- La2Pd12Si7 [#147]: r2SCAN meta-GGA energy above hull 0.0 meV/atom, cohesive energy 5.08 eV/atom, states at Fermi level 0.33 per eV per atom, unenhanced Sommerfeld coefficient 16.6 mJ/(mol K²), density 8.57 g/cm³
- AgP2S6Sc [#163]: r2SCAN+rVV10 vibrational entropy (50 K) 42 J/(mol K), vibrational entropy (100 K) 102 J/(mol K), vibrational entropy (200 K) 207 J/(mol K), vibrational entropy (298 K) 287 J/(mol K), vibrational entropy (600 K) 447 J/(mol K), vibrational entropy (1000 K) 571 J/(mol K)
- γ2-Mn5Al8 [R3m]: r2SCAN meta-GGA energy above hull 107 meV/atom, cohesive energy 3.63 eV/atom, states at Fermi level 0.41 per eV per atom, unenhanced Sommerfeld coefficient 12.5 mJ/(mol K²), density 4.33 g/cm³
- GaGe11La2Mn12 [#8]: r2SCAN meta-GGA energy above hull 106 meV/atom, cohesive energy 3.79 eV/atom, states at Fermi level 0.35 per eV per atom, unenhanced Sommerfeld coefficient 21.1 mJ/(mol K²), density 6.93 g/cm³
- NiFeSe4 [P21/c]: r2SCAN meta-GGA isochoric heat capacity (50 K) 28.8 J/(mol K), isochoric heat capacity (100 K) 85.2 J/(mol K), isochoric heat capacity (200 K) 127.8 J/(mol K), isochoric heat capacity (298 K) 139.2 J/(mol K), isochoric heat capacity (600 K) 147.0 J/(mol K), isochoric heat capacity (1000 K) 148.8 J/(mol K)
- Fe7Ga2La3 [#166]: r2SCAN meta-GGA energy above hull 236 meV/atom, cohesive energy 4.18 eV/atom, states at Fermi level 0.61 per eV per atom, unenhanced Sommerfeld coefficient 17.4 mJ/(mol K²), density 7.50 g/cm³
- a-Ta0.37La0.36Hf0.27O2.005: r2SCAN+rVV10 (remark: a learned potential made the glass) vibrational entropy at 300 K 2.67 k_B per atom, zero-point energy 64.1 meV/atom
- HfNbSTe3 [#156]: PBEsol+DMFT electronic heat capacity coefficient γ 15.582 mJ/(mol K²)
- MnTeSe4 [C2/m]: r2SCAN+rVV10 energy above hull 52 meV/atom, cohesive energy 3.09 eV/atom, states at Fermi level 0.23 per eV per atom, unenhanced Sommerfeld coefficient 3.24 mJ/(mol K²), density 5.64 g/cm³, formation energy with spin-orbit coupling -0.292 eV/atom
- Co3Fe2IrTi6 [#107], -4.5% biaxial strain in the (110) plane: PBEsol+DMFT electronic heat capacity coefficient γ 36.95 mJ/(mol K²)
- Ga8IrSc2 [#123]: r2SCAN meta-GGA energy above hull 1 meV/atom, cohesive energy 3.98 eV/atom, states at Fermi level 0.32 per eV per atom, unenhanced Sommerfeld coefficient 8.4 mJ/(mol K²), density 7.47 g/cm³, formation energy with spin-orbit coupling -0.535 eV/atom
- La2OSeF2 [R-3m]: r2SCAN meta-GGA isochoric heat capacity (50 K) 35.4 J/(mol K), isochoric heat capacity (100 K) 80.4 J/(mol K), isochoric heat capacity (200 K) 121.2 J/(mol K), isochoric heat capacity (298 K) 135.0 J/(mol K), isochoric heat capacity (600 K) 145.8 J/(mol K), isochoric heat capacity (1000 K) 148.2 J/(mol K)